Task: estimate the r2SCAN meta-GGA result for MgCd3O4 [P3m1].
Answer: conventional cell volume (8 atoms) 121.6 Å³

Q: What does HSE06 hybrid DFT give for hcp cadmium?
A: The volume of the unit cell is 44.09 Å³ and the number of atoms in the cell is 2.